According to hybrid DFT (HSE06), orthorhombic AgRbH2Br4 (No. 23) has a computed smallest direct gap of 4.432 eV.

According to rev-vdW-DF2, rhombohedral Y2CSe (No. 166) has a density of 5.61 g/cm³ and an energy above competing phases of -38 meV/atom.